According to r²SCAN+D4, barium manganite [#186] (remark: the highest of several in any direction; with HSE06's ε∞) has a LO phonon at Γ of 698 cm⁻¹. According to B3LYP, ZrSnS3 [#62] (remark: it relaxed far from the starting structure; the highest of several in any direction) has a LO phonon at Γ of 330 cm⁻¹.